## caesium chromate (space group Pnma)
PET-OMATPES (a learned potential that was trained on r²SCAN), at its own relaxed structure and not DFT's results
volume of the conventional unit cell (28 atoms): 595.6 Å³
volume per atom: 21.27 Å³

## PaPtCuSi2 (space group I-4m2)
r²SCAN results
unit cell volume (10 atoms): 163.4 Å³
volume per atom: 16.34 Å³

## WPt7 (space group I4/mmm)
MACE-MPA-0 (machine-learned potential) results
unit-cell volume (Z = 2): 250.4 Å³
volume per atom: 15.65 Å³

## MnPb2 (space group I4/mcm)
GGA-PBEsol results
remark: not the ground state
unit cell volume (Z = 4): 268.7 Å³
volume per atom: 22.39 Å³